Within r²SCAN+rVV10, Bi4 Pt3 [C2/m] is found to have an interband ε2 (0.5 eV) of 76, an interband ε2 (0.75 eV) of 71, an interband ε2 (1 eV) of 61, an interband ε2 (1.25 eV) of 43, an interband ε2 (1.5 eV) of 31 and an interband ε2 (2 eV) of 21.
Within r2SCAN meta-GGA, Au1 Li2 Mg6 [P3̄m1] is found to have an interband ε2 (3 eV) of 7.0 and an interband ε2 (5 eV) of 1.4.
Within r2SCAN meta-GGA, Ge1 Pt1 Sc2 [P2₁/m] is found to have an interband ε2 (3 eV) of 11 and an interband ε2 (5 eV) of 11.
Within r2SCAN meta-GGA, Al7 Ga1 La2 [P4̄m2] is found to have an interband ε2 (3 eV) of 19 and an interband ε2 (5 eV) of 6.7.
Ca1 Cu4 Mg1 [F4̄3m] was studied in r2SCAN meta-GGA, where its interband ε2 (3 eV) equals 8.0 and its interband ε2 (5 eV) equals 3.7.
Within r2SCAN meta-GGA, SrLaAu4 [Immm] is found to have an interband ε2 (0.5 eV) of 63, an interband ε2 (0.75 eV) of 29, an interband ε2 (1 eV) of 21, an interband ε2 (1.25 eV) of 16, an interband ε2 (1.5 eV) of 14 and an interband ε2 (2 eV) of 11.
Within r2SCAN meta-GGA, Ag2 Al1 Ga1 La4 [R3̄m] is found to have an interband ε2 (3 eV) of 9.4 and an interband ε2 (5 eV) of 7.4.
Bi1 Sb1 Ti1 [Ima2] was studied in r2SCAN meta-GGA, where its interband ε2 (3 eV) equals 29 and its interband ε2 (5 eV) equals 10.
Within r2SCAN meta-GGA, IrAl3 [P63/mmc] is found to have an interband ε2 (0.5 eV) of 4.6, an interband ε2 (0.75 eV) of 7.2, an interband ε2 (1 eV) of 8.9, an interband ε2 (1.25 eV) of 7.3, an interband ε2 (1.5 eV) of 6.5 and an interband ε2 (2 eV) of 9.1.
Cu1 In3 Zr2 [Cm] was studied in r2SCAN meta-GGA, where its interband ε2 (3 eV) equals 18 and its interband ε2 (5 eV) equals 14.
Cu3Ag [C2/m] was studied in r2SCAN meta-GGA, where its interband ε2 (3 eV) equals 6.1 and its interband ε2 (5 eV) equals 5.0.
Within r2SCAN meta-GGA, La2Pt5B [I4mm] is found to have an interband ε2 (3 eV) of 13 and an interband ε2 (5 eV) of 10.
Within r2SCAN meta-GGA, Ca3Ag6Sn5 [Immm] is found to have an interband ε2 (0.5 eV) of 41, an interband ε2 (0.75 eV) of 29, an interband ε2 (1 eV) of 21, an interband ε2 (1.25 eV) of 20, an interband ε2 (1.5 eV) of 19 and an interband ε2 (2 eV) of 21.
Ag2 Ca1 Cl9 Cs3 [P3̄m1] was studied in r²SCAN+rVV10, where its interband ε2 (3 eV) equals 0.02 and its interband ε2 (5 eV) equals 0.04.
Within r2SCAN meta-GGA, Al1 Mg1 Si1 [P4/nmm] is found to have an interband ε2 (0.5 eV) of 34, an interband ε2 (0.75 eV) of 35, an interband ε2 (1 eV) of 32, an interband ε2 (1.25 eV) of 21, an interband ε2 (1.5 eV) of 19 and an interband ε2 (2 eV) of 7.2.
Os1 P1 Zr1 [P6̄2m] was studied in r2SCAN meta-GGA, where its interband ε2 (3 eV) equals 21 and its interband ε2 (5 eV) equals 11.
Within r2SCAN meta-GGA, MgPt7Sb2P2 [I4/mmm] is found to have an interband ε2 (0.5 eV) of 82, an interband ε2 (0.75 eV) of 50, an interband ε2 (1 eV) of 45, an interband ε2 (1.25 eV) of 36, an interband ε2 (1.5 eV) of 27 and an interband ε2 (2 eV) of 33.
Within r2SCAN meta-GGA, La2Ni3PdGa4 [P-4m2] is found to have an interband ε2 (3 eV) of 11 and an interband ε2 (5 eV) of 6.8.
Al1 Fe5 Mn2 [I4/mmm] was studied in r2SCAN meta-GGA, where its interband ε2 (3 eV) equals 17 and its interband ε2 (5 eV) equals 6.8.
Within r2SCAN meta-GGA, Au2 Ba1 Ca2 [I4/mmm] is found to have an interband ε2 (0.5 eV) of 42, an interband ε2 (0.75 eV) of 42, an interband ε2 (1 eV) of 38, an interband ε2 (1.25 eV) of 31, an interband ε2 (1.5 eV) of 21 and an interband ε2 (2 eV) of 7.5.
Ir1 Ru3 [Pmm2] was studied in r2SCAN meta-GGA, where its interband ε2 (0.5 eV) equals 53, its interband ε2 (0.75 eV) equals 43, its interband ε2 (1 eV) equals 41, its interband ε2 (1.25 eV) equals 36, its interband ε2 (1.5 eV) equals 41 and its interband ε2 (2 eV) equals 52.
Within r2SCAN meta-GGA, In4 La5 Pd1 [P4/mmm] is found to have an interband ε2 (0.5 eV) of 63, an interband ε2 (0.75 eV) of 43, an interband ε2 (1 eV) of 32, an interband ε2 (1.25 eV) of 25, an interband ε2 (1.5 eV) of 23 and an interband ε2 (2 eV) of 22.
Cd1 Eu3 O1 [Pm3̄m] was studied in r²SCAN+rVV10, where its interband ε2 (3 eV) equals 5.4 and its interband ε2 (5 eV) equals 4.0.
Within r2SCAN meta-GGA, Pd1 Rh3 Sb4 Sr2 [P4̄m2] is found to have an interband ε2 (3 eV) of 6.3 and an interband ε2 (5 eV) of 7.1.
CaBi4 [C2/c] was studied in r²SCAN+rVV10, where its interband ε2 (0.5 eV) equals 37, its interband ε2 (0.75 eV) equals 53, its interband ε2 (1 eV) equals 54, its interband ε2 (1.25 eV) equals 43, its interband ε2 (1.5 eV) equals 38 and its interband ε2 (2 eV) equals 30.
Cu2 La1 Sb1 Sn1 [P4/nmm] was studied in r2SCAN meta-GGA, where its interband ε2 (0.5 eV) equals 38, its interband ε2 (0.75 eV) equals 26, its interband ε2 (1 eV) equals 25, its interband ε2 (1.25 eV) equals 26, its interband ε2 (1.5 eV) equals 22 and its interband ε2 (2 eV) equals 22.
As2 Cr1 Cu1 Sr1 [I4̄m2] was studied in r2SCAN meta-GGA, where its interband ε2 (3 eV) equals 7.3 and its interband ε2 (5 eV) equals 6.7.
Within r2SCAN meta-GGA, Nb5 O8 Sr1 [P4/m] is found to have an interband ε2 (0.5 eV) of 14, an interband ε2 (0.75 eV) of 5.0, an interband ε2 (1 eV) of 3.9, an interband ε2 (1.25 eV) of 4.3, an interband ε2 (1.5 eV) of 4.4 and an interband ε2 (2 eV) of 11.
Cu2 Ge2 Sc1 Y1 [P3̄m1] was studied in r2SCAN meta-GGA, where its interband ε2 (3 eV) equals 9.5 and its interband ε2 (5 eV) equals 10.
Within r2SCAN meta-GGA, As2 Cr1 Ni1 Sr1 [I4̄m2] is found to have an interband ε2 (0.5 eV) of 20, an interband ε2 (0.75 eV) of 10, an interband ε2 (1 eV) of 11, an interband ε2 (1.25 eV) of 12, an interband ε2 (1.5 eV) of 11 and an interband ε2 (2 eV) of 11.
SmMgPt [P-62m] was studied in r2SCAN meta-GGA, where its interband ε2 (0.5 eV) equals 72, its interband ε2 (0.75 eV) equals 51, its interband ε2 (1 eV) equals 42, its interband ε2 (1.25 eV) equals 26, its interband ε2 (1.5 eV) equals 16 and its interband ε2 (2 eV) equals 20.
Al1 Ge3 Mo12 [Pmmm] was studied in r2SCAN meta-GGA, where its interband ε2 (0.5 eV) equals 79, its interband ε2 (0.75 eV) equals 45, its interband ε2 (1 eV) equals 37, its interband ε2 (1.25 eV) equals 27, its interband ε2 (1.5 eV) equals 32 and its interband ε2 (2 eV) equals 32.